{"formula": "bixbyite indium oxide", "xc": "r2SCAN meta-GGA", "volume of the conventional unit cell [Å³]": 1049, "number of formula units Z": 16}
{"formula": "K₄AuCl₃", "sg": "#221", "xc": "AM05", "volume of the conventional unit cell (Z = 1) [Å³]": 269.9}